Calculated properties

MgRb3H5 (I4/mcm) by DFT-r2SCAN -> unit cell volume (36 atoms) 765.4 Å³, volume per atom 21.26 Å³